formula  symmetry  method  remark  result
ordered Sb2Al0.5Ga0.5N3  Cm, No. 8  r2SCAN meta-GGA  -  cell volume V 450.2 Å³; number of atoms in the cell 24
Au4SrS3  C2/m, No. 12  r2SCAN meta-GGA  -  cell volume V (160 atoms) 4106 Å³
AgAu2  P-3m1, No. 164  PBEsol+D3(BJ)  -  cell volume V (Z = 1) 49.34 Å³
MgAu2SrGe  Imm2, No. 44  rVV10  -  cell volume V 232.3 Å³; number of formula units Z 2
SiSn  Pmma, No. 51  PET-OMAD-S (machine-learned potential)  -  cell volume V 106.6 Å³; number of formula units Z 2
HgZn4O5  I4/m, No. 87  DFT (PBEsol)  -  cell volume V 213.2 Å³; number of formula units Z 2
niobium diantimonide  C2/m, No. 12  r2SCAN meta-GGA  -  cell volume V (12 atoms) 274.9 Å³
cubic PZO  -  DFT (PBE)  doubtful  cell volume V 73.30 Å³; number of formula units Z 1; volume per atom 14.66 Å³
ordered Mg0.5Cd0.5GeO2  Pmm2, No. 25  DFT (PBEsol)  -  cell volume V 116.3 Å³; number of atoms in the cell 8; volume per atom 14.53 Å³
LiAlB4  P6/mmm  r2SCAN meta-GGA  -  cell volume V (6 atoms) 51.84 Å³
aluminium niobate  Cmmm, No. 65  DFT (PBE)  -  cell volume V (12 atoms) 126.9 Å³
ordered Sc3BiSe5.5S0.5  Pm, No. 6  r2SCAN meta-GGA  -  cell volume V (20 atoms) 481.2 Å³; volume per atom 24.06 Å³
Au4N3Cl3  C2  r2SCAN meta-GGA  -  cell volume V 372.3 Å³; number of atoms in the cell 20
NbFePb2O6  Fm-3m, No. 225  HSE06 hybrid DFT  not the ground state  cell volume V (40 atoms) 508.0 Å³
HfZrCl8  P2  PBE+D3(BJ)  -  cell volume V 277.4 Å³; number of formula units Z 1; volume per atom 27.74 Å³
bismoclite (bismuth chloride oxide)  -  r2SCAN meta-GGA  -  cell volume V 115.0 Å³; number of atoms in the cell 6
cubic germanium monotelluride  Fm-3m, No. 225  BLYP  -  cell volume V (Z = 4) 238.0 Å³
La6Sb3As2Te  C2/m, No. 12  r2SCAN+rVV10  -  cell volume V (Z = 2) 786.2 Å³
copper(I) perrhenate  I-4, No. 82  mBEEF  -  cell volume V 273.2 Å³; number of formula units Z 2
RbFeMo2O8  P-3m1  revPBE+D3  D3 may have made this false  cell volume V (Z = 1) 219.0 Å³
FeNb5  P4/mmm, No. 123  SevenNet-l3i5 (machine-learned potential)  -  cell volume V 102.2 Å³; number of formula units Z 1
Mg4S2SeTe  Amm2  DFT (PBEsol)  -  cell volume V (16 atoms) 414.0 Å³
KYInTaO6  P4mm  PBE+D3(BJ)  -  cell volume V (10 atoms) 135.4 Å³
In2BaTe4  I422, No. 97  r2SCAN+D3(BJ)-ATM  -  cell volume V (14 atoms) 527.7 Å³; volume per atom 37.70 Å³